{"formula": "Cu9Si12CO32F6", "sg": "P-1", "xc": "r2SCAN+U+rVV10", "density [g/cm^3]": 3.44, "E_hull (compound itself excluded from the hull) [meV per atom]": 21}
{"formula": "Ge2O3", "sg": "R-3", "xc": "rVV10", "lowest optical phonon frequency at Γ (imaginary shown as negative) [cm^-1]": 137.1}
{"formula": "fluorite calcium fluoride", "case": "complex of an Y dopant on a Ca site and a vacant Ca site", "xc": "PBE0", "remark": "the host may rearrange around Y_Ca–v_Ca(+1)", "E(+/0) - E_VBM [eV]": 1.67}
{"formula": "cubic yttria", "sg": "Ia-3", "case": "complex of an Al dopant on an Y site and a Zr dopant on an Y site", "xc": "DFT-r2SCAN", "lowest energy found at a separation of 5.31 Å relative to the nearest-neighbor pair (charge state +1) [eV]": 0.18, "lowest energy found at a separation of 5.35 Å relative to the nearest-neighbor pair (charge state +1) [eV]": 0.13}